Calculated properties

MACE-MPA-0 (machine-learned potential) run on Sr₂IrZn (Cm, monoclinic) finished: volume of the conventional unit cell (Z = 2) = 262.9 Å³
r2SCAN run on RbYbSe2 (R-3m) (remark: doubtful: two programs disagree under PBEsol) finished: volume of the conventional unit cell (hexagonal axes, 12 atoms) = 354.8 Å³
r2SCAN run on Ca₂SiGeO₆ (Fm3̄m, cubic) finished: volume of the conventional unit cell = 389.1 Å³, number of formula units Z = 4
r2SCAN run on NiSi₂ (Pnnm, orthorhombic) finished: volume of the conventional unit cell (Z = 2) = 80.68 Å³
HSE06+D3 run on chalcopyrite CuGaTe2 (I-42d) finished: volume of the conventional unit cell (Z = 4) = 419.8 Å³
LDA run on KAlF₄ (P4/mbm, tetragonal) finished: volume of the conventional unit cell = 147.7 Å³, number of formula units Z = 2
r2SCAN run on YZr₂N₃ (P4/nmm, tetragonal) finished: volume of the conventional unit cell = 154.1 Å³, number of formula units Z = 2, volume per atom = 12.84 Å³
r2SCAN run on Sc6CO3N2 (C2/m) finished: volume of the conventional unit cell = 273.6 Å³, number of atoms in the cell = 24
r2SCAN run on Fe₅Sn₇ (I4mm, tetragonal) finished: volume of the conventional unit cell = 468.0 Å³, number of atoms in the cell = 24, volume per atom = 19.50 Å³
PBE run on InGa5SbAs5 (P3m1) finished: volume of the conventional unit cell (Z = 1) = 311.4 Å³
HSE06 run on MgZrPd₂ (P6₃/mmc, hexagonal) finished: volume of the conventional unit cell = 142.7 Å³, number of atoms in the cell = 8
optB88-vdW run on GdB₆ (Pm3̄m, cubic) finished: volume of the conventional unit cell (Z = 1) = 69.44 Å³, volume per atom = 9.920 Å³
PET-OMat-S (machine-learned potential) run on RbIBr₂ (C2/m, monoclinic) finished: volume of the conventional unit cell (Z = 2) = 330.2 Å³
PBEsol run on RbCrSe₂ (R3̄m, rhombohedral) finished: volume of the conventional unit cell (hexagonal axes, 12 atoms) = 286.4 Å³
r2SCAN run on Ba₃PtIn₂ (C2/c, monoclinic) finished: volume of the conventional unit cell (24 atoms) = 898.1 Å³, volume per atom = 37.42 Å³
PBEsol run on Sc₈CdAg₃ (C2/m, monoclinic) finished: volume of the conventional unit cell (24 atoms) = 512.5 Å³
HSE06 run on HgCd₄Se₄Te (Imm2, orthorhombic) finished: volume of the conventional unit cell (20 atoms) = 605.8 Å³
r2SCAN run on Hf₆MnGe₂ (P6̄2m, hexagonal) finished: volume of the conventional unit cell (Z = 1) = 174.1 Å³
HSE06 run on Ta₃Cr₂ (I4/mmm, tetragonal) finished: volume of the conventional unit cell (10 atoms) = 153.2 Å³
r2SCAN run on RhIn₂ (Cmcm, orthorhombic) finished: volume of the conventional unit cell = 243.8 Å³, number of atoms in the cell = 12
PBEsol run on BaO2 (Cmcm) finished: volume of the conventional unit cell = 237.1 Å³, number of atoms in the cell = 12
r2SCAN run on MgZn₇O₈ (F4̄3m, cubic) finished: volume of the conventional unit cell = 755.2 Å³, number of atoms in the cell = 64
SevenNet-0 (machine-learned potential) run on SrHOCl (P6₃mc, hexagonal) finished: volume of the conventional unit cell (Z = 2) = 154.3 Å³, volume per atom = 19.29 Å³
r2SCAN run on Rb₃Ag₃Bi₂ (P6̄m2, hexagonal) finished: volume of the conventional unit cell (Z = 1) = 287.0 Å³